Computed values

Task: estimate the r2SCAN+DMFT at 600 K with a fixed double counting, paramagnetic result for Mn1 Si2 Th1 (Cmcm, orthorhombic) (double counting: fixed, bands: r2scan, kelvin: 600).
Answer: paramagnet's gap by DMFT 0.0 eV, lasting local moment by DMFT 1.98 μB and instantaneous local moment by DMFT 2.65 μB

Task: estimate the PBEsol+DMFT at 600 K with a fixed double counting, paramagnetic result for Bi2 Cs1 Mg1 Mn1 (P4_2/mmc, tetragonal) (double counting: fixed, kelvin: 600).
Answer: paramagnet's gap by DMFT 0.0 eV, paramagnet's largest lasting local moment along one axis by DMFT 3.90 μB and largest instantaneous local moment along one axis by DMFT 4.03 μB

Task: estimate the r2SCAN+DMFT at 600 K with a fixed double counting, paramagnetic result for Ba1 Te4 Ti2 (C2/m, monoclinic) (double counting: fixed, bands: r2scan, kelvin: 600).
Answer: paramagnet's gap by DMFT 0.0 eV, paramagnet's largest lasting local moment along one axis by DMFT 0.70 μB and largest instantaneous local moment along one axis by DMFT 1.63 μB

Task: estimate the r2SCAN+DMFT at 600 K with a fixed double counting, paramagnetic result for Fe6 Ga6 Sc1 (Immm, orthorhombic) (double counting: fixed, bands: r2scan, kelvin: 600).
Answer: paramagnet's gap by DMFT 0.0 eV, paramagnet's largest lasting local moment along one axis by DMFT 1.48 μB and largest instantaneous local moment along one axis by DMFT 2.17 μB

Task: estimate the r2SCAN+DMFT at 600 K with a fixed double counting, paramagnetic result for NiTa3Nb2N6 (P-6m2) (double counting: fixed, bands: r2scan, kelvin: 600).
Answer: paramagnet's gap by DMFT 0.0 eV, mass enhancement by DMFT 1.30, paramagnet's largest lasting local moment along one axis by DMFT 0.30 μB and largest instantaneous local moment along one axis by DMFT 1.57 μB

Task: estimate the r2SCAN+DMFT at 600 K, paramagnetic result for BaRu6O12 (I4/m) (double counting: following, bands: r2scan, kelvin: 600).
Answer: paramagnet's gap by DMFT 0.0 eV, paramagnet's largest lasting local moment along one axis by DMFT 0.42 μB and largest instantaneous local moment along one axis by DMFT 1.55 μB

Task: estimate the r2SCAN+DMFT at 600 K with a fixed double counting, paramagnetic result for La1 Mn2 Si2 (I4/mmm, tetragonal) (double counting: fixed, kelvin: 600).
Answer: paramagnet's gap by DMFT 0.0 eV, paramagnet's largest lasting local moment along one axis by DMFT 2.66 μB and largest instantaneous local moment along one axis by DMFT 3.08 μB

Q: What does PBEsol+DMFT at 600 K with a fixed double counting, paramagnetic give for Hf1 Li2 N8 Sc4 V2 (P3m1, trigonal) (double counting: fixed, bands: pbesol, kelvin: 600)?
A: The paramagnet's gap by DMFT is 0.0 eV, the mass enhancement by DMFT is 1.96, the electronic heat capacity coefficient γ by DMFT, per formula unit is 23.7 mJ/(mol K²), the paramagnet's largest lasting local moment along one axis by DMFT is 0.88 μB and the largest instantaneous local moment along one axis by DMFT is 1.92 μB.